formula & symmetry & theory & volume of the unit cell (hexagonal axes) [Å³] & number of formula units Z \\
\hline
PuI$_{2}$F & R3m, No. 160 & r²SCAN+rVV10 & 356.6 & 3 \\